HfNi₇As₂ (I4/mmm) by PBEsol -> unit-cell volume (Z = 2) 256.9 Å³, volume per atom 12.84 Å³
COS (R3m) by r2SCAN+D3(BJ) -> unit-cell volume (hexagonal axes) 187.4 Å³, number of formula units Z 3
Ba5Nb4O15 (P-3m1) by vdW-DF2 -> unit-cell volume 370.3 Å³, number of formula units Z 1
Ba₂CaFeO₄ (Pmmm) by PBEsol -> unit-cell volume 134.2 Å³, number of atoms in the cell 8, volume per atom 16.77 Å³
Au₄Cu (C2/m) by EAM (force field) -> unit-cell volume 156.0 Å³, number of atoms in the cell 10
K₆CdPb₈ (C2/m) by r²SCAN -> unit-cell volume (90 atoms) 3422 Å³, volume per atom 38.02 Å³
BaCa₄Sb₄ (Cmce) by r2SCAN+rVV10 -> unit-cell volume (36 atoms) 1189 Å³, volume per atom 33.03 Å³
wurtz-kesterite Li₂ZnGeSe₄ by r2SCAN+rVV10 -> unit-cell volume 368.8 Å³, number of atoms in the cell 16